TmIrSn in P-62m
functional: r2SCAN meta-GGA
K0: 135 GPa

trigonal Bi₄Mg₅Ca in P3̄m1
functional: r²SCAN+rVV10
K0: 41 GPa

monoclinic WGdN₃ in P2₁/m
functional: r2SCAN meta-GGA
K0: 134 GPa

monoclinic ZnNa₂Ge₂S₆ in Cc
functional: r2SCAN meta-GGA
K0: 25 GPa

A15 Mo3Os in Pm-3n
functional: DFT (PBEsol)
K0: 311 GPa

NaCdAs in F-43m
functional: r2SCAN meta-GGA
K0: 45 GPa

tetragonal AuNiHf in I4mm
functional: r2SCAN meta-GGA
K0: 174 GPa

tetragonal RhFeZr₂ in P4/mmm
functional: r2SCAN meta-GGA
K0: 150 GPa